DFT results

crystal & space group & system & theory & remark & result \\
\hline
AlZnAsS & R3m, rhombohedral & Al vacancy & r2SCAN with HSE06 band edges & - & unpaired electrons (charge +3) 0.00; unpaired electrons (charge +1) 0.00; unpaired electrons (charge -2) 1; unpaired electrons (charge -3) 0.00 \\
PdSb/GaAs(001) stack & - & - & r2SCAN with HSE06 band edges & this method failed its lab check & electron barrier 0.78 eV; hole barrier 0.45 eV \\
Co4Hf2ScSi4 & Immm, orthorhombic & - & DFT-r2SCAN & - & elastic constant (C44) 105 GPa; elastic constant (C55) 123 GPa; elastic constant (C66) 136 GPa \\
RuI3 & P63/mcm, hexagonal & - & r2SCAN+D3(BJ) & doubtful: the cell's symmetry or starting geometry may have kept it from a lower structure & density of states within about 0.4 eV of the Fermi level 0.881 states/eV per atom \\
β-Al0.25In0.25Ga1.5O3–β-Al1.25In0.25Ga0.5O3 heterointerface, coherently strained to (−201)-oriented β-AlIn0.5Ga0.5O3 & - & - & a dielectric-dependent hybrid + SOC & - & electron barrier from the first layer into the second 0.614 eV; theoretical first layer's gap 4.94 eV; theoretical second layer's gap 5.83 eV \\
R-3 MnTiO3(0001) on C2/c ZnSiO3(100) & - & - & r2SCAN+rVV10 with HSE06 band edges & - & valence offset (film less substrate) 1.58 eV; conduction offset (film less substrate) -0.61 eV \\
HgCu2SiSe3S & Cm, monoclinic & - & DFT-r2SCAN & - & highest polar longitudinal frequency 481 cm-1 \\
Fr2AsOF5 & I4mm, tetragonal & at 3 GPa & r2SCAN+D3(BJ) & doubtful & hole mass (harmonic mean over directions) 1.935 m_e \\